First-principles data

Q: What does RPBE give for BiCuOSe [#129]?
A: The volume is 18.4 Å³/atom.

Task: estimate the r²SCAN result for RhS₃Sb [#62].
Answer: formation energy -0.49 eV/atom

Q: What does GGA-PBEsol give for ordered Ba₂AsBr₀.₅I₀.₅ [#166]?
A: The volume is 38.6 Å³/atom.

Task: estimate the PBEsol+U result for AgOS₃VZn [#1].
Answer: mean electron effective mass 0.73 m_e

Task: estimate the HSE result for the XPS Zn 2p3/2 signal of Sc-Zn-In compound ScZnIn₂ [#123].
Answer: binding energy from the Fermi level 1018.87 eV

Task: estimate the r²SCAN with HSE06 band edges result for a W-on-Sr antisite defect (W_{Sr}) in strontium tungsten nitride (Sr₃WN₄) [#31] (4b lattice site, (x, y, z) = (0.24, 0.33, 0.5), growth limit where this defect forms most easily).
Answer: formation energy with Fermi level at valence band top (charge +3) 0.13 eV, formation energy with Fermi level at valence band top (charge +1) 3.67 eV, formation energy with Fermi level at valence band top (charge 0) 6.40 eV and formation energy with Fermi level at valence band top (charge -2) 12.66 eV

Task: estimate the r²SCAN result for Y2Cu2O5 [C2/m] (at 300 K).
Answer: cubic forces at classical thermal displacements percent of harmonic 17, four phonon percent of heat carrying phonons scattering 15 and tunnelling percent of conductivity 19

Q: What does r²SCAN give for Ga₄P₄SZn [#160] ((112̄0) plane strained biaxially by +1.5%)?
A: The lowest optical phonon at the zone centre (negative if imaginary) is 57.55 cm⁻¹, the mean electronic relative permittivity is 8.635 and the long-wavelength refractive index (mean over directions) is 2.939.